r²SCAN predicts that CaMn3N3 [P21/m] has an EFG tensor eigenvalue V_zz for Ca of -1.22 ×10²¹ V/m², an EFG asymmetry parameter η at the Ca site of 0.57, a magnitude of the Ca quadrupole coupling constant of 1.20 MHz and a highest ν_NQR(Ca) of 0.249 MHz.
r2SCAN+rVV10 predicts that monoclinic C6H5N3OS [#4] has an EFG tensor eigenvalue V_zz for O of -16.4 ×10²¹ V/m², an EFG asymmetry parameter η at the O site of 0.13, a magnitude of the O quadrupole coupling constant of 10.1 MHz, a highest ν_NQR(O) of 3.03 MHz, an EFG tensor eigenvalue V_zz for S of 21.1 ×10²¹ V/m² and an EFG asymmetry parameter η at the S site of 0.67.
r²SCAN predicts that rhombohedral Ca2Pt3Zn [#166] has an EFG tensor eigenvalue V_zz for Ca of -0.18 ×10²¹ V/m², an EFG asymmetry parameter η at the Ca site of 0.00, a magnitude of the Ca quadrupole coupling constant of 0.181 MHz, a highest ν_NQR(Ca) of 0.039 MHz, an EFG tensor eigenvalue V_zz for Zn of -7.41 ×10²¹ V/m² and an EFG asymmetry parameter η at the Zn site of 0.00.
r²SCAN gives monoclinic CaY2Cu4Ga2 [#12] an EFG tensor eigenvalue V_zz for Ga of 4.62 ×10²¹ V/m², an EFG asymmetry parameter η at the Ga site of 0.04, a magnitude of the Ga quadrupole coupling constant of 19.1 MHz and a highest ν_NQR(Ga) of 9.55 MHz.
r2SCAN+rVV10 predicts that GdAtCl2 [C2/m] has an EFG tensor eigenvalue V_zz for Cl of -3.67 ×10²¹ V/m², an EFG asymmetry parameter η at the Cl site of 0.55, a magnitude of the Cl quadrupole coupling constant of 7.25 MHz and a highest ν_NQR(Cl) of 3.81 MHz.
r²SCAN predicts that Th3B2C3 [P2/m] has an EFG tensor eigenvalue V_zz for B of -2.20 ×10²¹ V/m², an EFG asymmetry parameter η at the B site of 0.23, a magnitude of the B quadrupole coupling constant of 2.16 MHz and a highest ν_NQR(B) of 1.09 MHz.
r2SCAN+rVV10 gives rhombohedral Cs4CeAc3Se8 [#166] an EFG tensor eigenvalue V_zz for Ac of 12.1 ×10²¹ V/m² and an EFG asymmetry parameter η at the Ac site of 0.23.
r2SCAN+U gives orthorhombic Sr2MnGaO5 [#46] an EFG tensor eigenvalue V_zz for Sr of -4.08 ×10²¹ V/m², an EFG asymmetry parameter η at the Sr site of 0.71, a magnitude of the Sr quadrupole coupling constant of 30.1 MHz, a highest ν_NQR(Sr) of 4.80 MHz, an EFG tensor eigenvalue V_zz for Mn of -0.74 ×10²¹ V/m² and an EFG asymmetry parameter η at the Mn site of 0.06.
r²SCAN gives tetragonal SrCaZn [#107] an EFG tensor eigenvalue V_zz for Sr of -1.62 ×10²¹ V/m², an EFG asymmetry parameter η at the Sr site of 0.00, a magnitude of the Sr quadrupole coupling constant of 11.9 MHz, a highest ν_NQR(Sr) of 1.99 MHz, an EFG tensor eigenvalue V_zz for Ca of 1.08 ×10²¹ V/m² and an EFG asymmetry parameter η at the Ca site of 0.00.
r2SCAN+rVV10 gives triclinic Tl2Hg2Se2S [#2] an EFG tensor eigenvalue V_zz for Tl of 16.8 ×10²¹ V/m², an EFG asymmetry parameter η at the Tl site of 0.60, an EFG tensor eigenvalue V_zz for Se of -19.5 ×10²¹ V/m², an EFG asymmetry parameter η at the Se site of 0.86, an EFG tensor eigenvalue V_zz for S of 11.4 ×10²¹ V/m² and an EFG asymmetry parameter η at the S site of 0.26.
r²SCAN predicts that MnCu3Zn4 [Pmma] has an EFG tensor eigenvalue V_zz for Mn of -1.97 ×10²¹ V/m², an EFG asymmetry parameter η at the Mn site of 0.75, a magnitude of the Mn quadrupole coupling constant of 15.7 MHz and a highest ν_NQR(Mn) of 4.34 MHz.
r²SCAN predicts that orthorhombic RaSrTa2O7 [#71] has an EFG tensor eigenvalue V_zz for Ra of -39.9 ×10²¹ V/m², an EFG asymmetry parameter η at the Ra site of 0.27, an EFG tensor eigenvalue V_zz for Ta of -16.3 ×10²¹ V/m², an EFG asymmetry parameter η at the Ta site of 0.40, a magnitude of the Ta quadrupole coupling constant of 1251 MHz and a highest ν_NQR(Ta) of 264 MHz.